First-principles data

1. monoclinic NiTa5 (#12): r2SCAN elastic constant (C44) 71.1 GPa, elastic constant (C55) 70.8 GPa, elastic constant (C66) 66.8 GPa, elastic constant (C15) -9.7 GPa, elastic constant (C25) 14.4 GPa, elastic constant (C35) 8.6 GPa
2. triclinic C13H20Br2O5 (#1): r2SCAN+rVV10 elastic constant (C24) 1.5 GPa, elastic constant (C25) -1.8 GPa, elastic constant (C26) -2.0 GPa, elastic constant (C34) -3.7 GPa, elastic constant (C35) 1.0 GPa, elastic constant (C36) 0.9 GPa
3. tetragonal Pd2La2Te (#127): r2SCAN+rVV10 elastic constant (C11) 107 GPa, elastic constant (C12) 68.6 GPa, elastic constant (C13) 57.8 GPa, elastic constant (C33) 139 GPa, elastic constant (C44) 22.5 GPa, elastic constant (C66) 26.7 GPa
4. orthorhombic Zn5Ni4La2 (#69): r2SCAN elastic constant (C11) 141 GPa, elastic constant (C12) 64.7 GPa, elastic constant (C13) 85.8 GPa, elastic constant (C22) 125 GPa, elastic constant (C23) 89.8 GPa, elastic constant (C33) 139 GPa
5. orthorhombic Zn2NF (#33): r2SCAN elastic constant (C11) 101 GPa, elastic constant (C12) 34.8 GPa, elastic constant (C13) 41.3 GPa, elastic constant (C22) 39.7 GPa, elastic constant (C23) 33.8 GPa, elastic constant (C33) 62.4 GPa
6. rhombohedral Ru3Ta2Si2 (#160): r2SCAN elastic constant (C11) 414 GPa, elastic constant (C12) 171 GPa, elastic constant (C13) 171 GPa, elastic constant (C33) 387 GPa, elastic constant (C44) 101 GPa, elastic constant (C14) -3.2 GPa
7. triclinic FeSeCl7 (#1): r2SCAN+U+rVV10 elastic constant (C45) 0.2 GPa, elastic constant (C46) -0.6 GPa, elastic constant (C56) 0.0 GPa
8. Hf2CoIr (P4/mmm): r2SCAN elastic constant (C11) 199 GPa, elastic constant (C12) 200 GPa, elastic constant (C13) 141 GPa, elastic constant (C33) 288 GPa, elastic constant (C44) 87.4 GPa, elastic constant (C66) 84.8 GPa